Calculations on AuRhS₂ (R-3m) with DFT-r2SCAN yield an elastic constant C11 of 151 GPa, an elastic constant C12 of 64.5 GPa, an elastic constant C13 of 92.1 GPa, an elastic constant C33 of 328 GPa, an elastic constant C44 of 19.7 GPa and an elastic constant C14 of -2.3 GPa.